r2SCAN run on Cd1 Hg6 S2 Te8 Zn3 [Cm] (remark: doubtful: the cell and its end members may not have kept one structure) finished: E_mix (ref. Cd₂Hg₃STe₄ and Zn₂Hg₃STe₄, both R3m) = -13.75 meV atom⁻¹